First-principles data

Formula  Space group  Functional  Heat of formation [eV/atom]
Tb3Fe5O12  Ia-3d  BEEF-vdW  -2.23
Ag2HgSI2  Cmc21  r²SCAN+rVV10  -0.26